Calculated properties

DFT-r2SCAN run on Sc4RhZn2Al (R-3m) finished: interband ε2 (3 eV) = 12, interband ε2 (5 eV) = 8.1
r²SCAN+rVV10 run on monoclinic C6H24I2N4O2 (P21/c, No. 14) finished: electrons per atom (filled shells, C 2p) = 2.9, band centre from the valence band top (filled shells, C 2p) = -5.57 eV, electrons per atom (filled shells, H 1s) = 0.6, band centre from the valence band top (filled shells, H 1s) = -6.32 eV, electrons per atom (filled shells, O 2p) = 5.0, band centre from the valence band top (filled shells, O 2p) = -4.29 eV
DFT-r2SCAN run on rhombohedral SnGaPdCa (R3m, No. 160), 119Sn Mössbauer spectroscopy finished: isomer shift against CaSnO3 or SnO2 (Sn) = 2.00 mm/s, quadrupole splitting (Sn) = -0.09 mm/s, field gradient Vzz (Sn) = 1.06 ×10²¹ V/m², field gradient's asymmetry (Sn) = 0.00
DFT-HSE06 run on amorphous AlN, N vacancy (remark: this method failed its lab check in oxides; a learned potential made the glass; the carrier often lies away from the defect) finished: standard deviation over sites of the transition level above valence band (+1/-1) = 0.19 eV
PBEsol+DMFT run on tetragonal CrSn2Te2F2 (P-4m2, No. 115), under biaxial strain of +4.5% in the (001) plane (remark: not the ground state) finished: largest lasting moment of a d shell in the paramagnet = 4.369 μB, largest instantaneous moment of a d shell = 4.457 μB
DFT-PBEsol run on triclinic WCrCl4F2 (P-1, No. 2) finished: density of states within about 0.4 eV of the Fermi level = 0.616 states/eV per atom, spin polarisation near the Fermi level = -27.52 %, largest spin moment on one atom = 2.800 μB, energy of mixing from CrWF6 and CrWCl6 in the R-3 structure = 21.42 meV/atom
DFT-r2SCAN run on tetragonal Ga2AgCa6 (P42/mnm, No. 136) finished: bulk modulus = 31 GPa
r²SCAN+rVV10 run on Cs2Na2P2S6 (C2/m) finished: energy above hull = 64 meV/atom, cohesive energy = 3.47 eV/atom, density = 2.62 g/cm³
revPBE+D3 run on B4C (Cm) finished: isotropic shear modulus = 203 GPa, isotropic Young's modulus = 476 GPa, isotropic Poisson's ratio = 0.173; vs experiment: B4C (R-3m): shear modulus 199 GPa (ceramic), Young's modulus 448 GPa (293 K); B4C (phase not stated): Poisson's ratio 0.17 (ceramic, hot pressed, minor secondary phases, dynamic)
DFT-HSE06 run on trigonal MoULaO6 (P-31c, No. 163) finished: computed least direct gap = 1.65 eV
r²SCAN+U run on monoclinic MoMgNa2O4 (P2/m, No. 10) finished: electron mass (along b) = 3.2 m_e, electron mass (along c) = 4.4 m_e
r²SCAN+rVV10 with HSE06 band edges run on monoclinic As2Se3 (C2/m, No. 12), Mg_{As}, 4i Wyckoff site with reduced coordinates (0.3, 0, 0.86) finished: transition level above valence band (0/-1) = 0.00 eV, transition level below conduction band (0/-1) = 1.05 eV
r²SCAN with spin–orbit coupling run on hexagonal Ba3RhC3N3 (P63/m, No. 176), p-type transport (remark: The undoped crystal's own electrons and holes change the coefficient by 10 μV/K or more up to 10¹⁹ per cm³ at 600 K and up to 10²⁰ at 900 K, and the second set's often at heavier doping and lower temperature too. Those values, of which some even have their sign reversed, hang on the gap, and on giving electrons and holes the same relaxation time. r2SCAN usually makes a gap too narrow. HSE06 gives these bands a gap of 0.97 eV) finished: Seebeck coefficient at 600 K (doping 1e+18 per cm³) = 132 μV/K, Seebeck coefficient at 600 K (doping 1e+19 per cm³) = 509 μV/K, Seebeck coefficient at 600 K (doping 1e+20 per cm³) = 331 μV/K, Seebeck coefficient at 600 K (doping 1e+21 per cm³) = 129 μV/K
DFT-r2SCAN run on YScPd4Zn2 (R-3m) finished: field gradient Vzz (Zn) = 3.63 ×10²¹ V/m², field gradient's asymmetry (Zn) = 0.00, quadrupole coupling size (Zn) = 10.7 MHz, highest NQR line (Zn) = 3.21 MHz
r²SCAN+rVV10 run on monoclinic C14H10CdN12S2 (P21/c, No. 14) finished: bulk modulus = 17 GPa
r²SCAN with spin–orbit coupling run on tetragonal AuCsI3 perovskite (remark: The undoped crystal's own electrons and holes change the coefficient by 10 μV/K or more up to 10¹⁹ per cm³ at 600 K and up to 10¹⁹ at 900 K, and the second set's often at heavier doping and lower temperature too. Those values, of which some even have their sign reversed, hang on the gap, and on giving electrons and holes the same relaxation time. r2SCAN usually makes a gap too narrow. HSE06 gives these bands a gap of 0.73 eV) finished: undoped conductivity over relaxation time (300 K) = 0.00061 ×10¹⁸ per Ω m s, undoped conductivity over relaxation time (600 K) = 0.17 ×10¹⁸ per Ω m s, undoped conductivity over relaxation time (900 K) = 1.3 ×10¹⁸ per Ω m s
DFT-r2SCAN run on L12 Al3Hf finished: states at the Fermi level per eV per atom of its element (Hf 5d) = 0.72, states at the Fermi level per eV per atom of its element (Al 3p) = 0.18
DFT-r2SCAN run on Pd3Cu3Zn2 (Pmmm) finished: mean interband ε2 from 800 to 2500 nm = 27
DFT-PBEsol run on tetragonal InAu2Pd (I-4m2, No. 119), neutral V_{In}, 32 atoms per supercell finished: density of states within about 0.4 eV of the Fermi level = 0.334 states/eV per atom
DFT-r2SCAN run on tetragonal SnRuY2C (P4/mmm, No. 123) finished: volume = 20 Å³ per atom
r²SCAN+U run on monoclinic Ti3O5 (P2/c, No. 13) finished: mean Bader basin volume (Ti) = 7.8 Å³, mean Bader basin volume (O) = 12.8 Å³
DFT-r2SCAN run on tetragonal InPt3Sr2Ge4 (P-4m2, No. 115) finished: states at the Fermi level per eV per atom of its element (Sr 4d) = 0.31, states at the Fermi level per eV per atom of its element (Pt 5d) = 0.27, states at the Fermi level per eV per atom of its element (In 5s) = 0.027, states at the Fermi level per eV per atom of its element (In 5p) = 0.16, states at the Fermi level per eV per atom of its element (Ge 4s) = 0.055, states at the Fermi level per eV per atom of its element (Ge 4p) = 0.38
DFT-r2SCAN run on orthorhombic Rh4Ce5 (Pnma, No. 62) finished: nearest neighbours (Ce–Rh) = 2.67 Å, nearest neighbours (Rh–Rh) = 2.82 Å
PET-OMAD-S (machine-learned potential) run on In2Ga5Sb4As3 (Cm) finished: lowest optical phonon at the zone centre (negative if imaginary) = 37.91 cm⁻¹
DFT-r2SCAN run on orthorhombic Al5Ag5La2 (Pmmm, No. 47) finished: shear modulus = 51.3 GPa, Young's modulus = 130 GPa, Poisson ratio = 0.26, density = 6.59 g/cm³, hydrostatic bulk modulus = 91.2 GPa, universal anisotropy index = 0.05
r²SCANh, of the electrons alone, at long wavelengths run on monoclinic La2O4 (C2/m, No. 12) finished: birefringence = 0.058, refractive index = 1.972
DFT-PBEsol run on monoclinic Pt2Co3Al (P2/m, No. 10) finished: mean distance from the Al site to its 12 nearest neighbours = 2.585 Å
r²SCAN+SOC run on Ge5SSeTe3 (Cm), +2% biaxial strain in the (001) plane finished: computed band gap = 0.3 eV
DFT-r2SCAN run on MgFe3Al9 (C2/m) finished: mean Bader basin volume (Mg) = 6.3 Å³, mean Bader basin volume (Fe) = 23.6 Å³, mean Bader basin volume (Al) = 12.7 Å³
r²SCAN+rVV10 run on HoOCl (P4/ncc), orbitals: Cl Ho O (remark: 4f levels left out) finished: computed band gap of a free layer = 5.53 eV
r²SCAN shifted to the HSE06 gap run on rhombohedral GaZnAsS (R3m, No. 160) finished: computed onset above band gap = 0.12 eV, onset of direct absorption at 10 per μm = 3.11 eV, direct absorption at 589 nm = 1.2 per μm, efficiency of an ideal solar cell 0.5 μm thick by direct absorption = 19.4 %
DFT-r2SCAN run on Eu3Ag2In9 (Immm) finished: log moment slope with log volume = 0.01, hydrostatic bulk modulus = 50.1 GPa